First-principles data

According to r2SCAN+U, calcium indium neptunium chloride (CaInNpCl₆) (space group P3̄1c) has an energy above the hull (EAH) of 52 meV atom⁻¹ and a mass density of 3.35 g/cc.
At the DFT (r2SCAN) level, MnCuAu5 (space group P4/mmm) shows a heat of formation of -0.11 eV per atom.
According to DFT (r2SCAN), intermetallic Zn₁₇Ga₂ (space group R3̄m) has a cell volume per atom of 15.6 Å³/atom.
According to DFT (r2SCAN), yttrium germanide (Y₅Ge₃) (space group P6₃/mcm) has an rms vibrational amplitude of yttrium along a single axis at T = 298 K of 0.087 Å and an rms vibrational amplitude of germanium along a single axis at T = 298 K of 0.086 Å.
According to DFT (r2SCAN), intermetallic Ca₂Rh (space group C2/m) (remark: metallic, and in good metals electrons carry most of the heat) has a K/μ of 2.24, a longitudinal sound velocity of 3.95 km/s, a shear-wave speed c_s of 2.09 km/s, a Debye sound velocity v_D of 2.34 km/s, a Θ_D of 233 K and a minimal lattice thermal conductivity (k_min) of 0.51 W/m·K.
According to r2SCAN+U, potassium magnesium plutonium chloride (KMgPuCl₆) (space group P3̄1c) has a magnitude of the spin contribution to the plutonium magnetic moment in the presence of SOC of 4.56 μ_B and a total spin magnetic moment with spin-orbit coupling of 4.86 μB per formula unit.
At the rev-vdW-DF2 level, Mo₂SSe₃ (space group Pmn2₁) shows a cell volume per atom of 20.3 Å³/atom.
At the r2SCAN+rVV10 level, C4H4BI3N2 (space group P-1) shows a calculated bandgap of 1.73 eV.
According to Stillinger-Weber (force field), CdZn4S5 (space group R3m) (remark: without LO-TO splitting) has a highest phonon wavenumber at q = 0 (without LO–TO splitting) of 463 cm-1.
At the r2SCAN+rVV10 level, TaSr₃As₃O (space group Pnma) (remark: without LO-TO splitting) shows a highest phonon wavenumber at q = 0 (without LO–TO splitting) of 677 cm-1.
At the DFT (r2SCAN) level, yttrium nickel iridium silicide (YNiIrSi₂) (space group I4̄m2) shows a shear elastic modulus of 87.3 GPa, a modulus of elasticity of 222 GPa, a Poisson's coefficient ν of 0.27, a mass density of 8.39 g/cc, a bulk modulus under hydrostatic loading of 161 GPa and a universal anisotropic index of 0.11.
At the DFT (r2SCAN) level, Ba4In3Si (space group Pmm2) shows a calculated bandgap of 0.00 eV.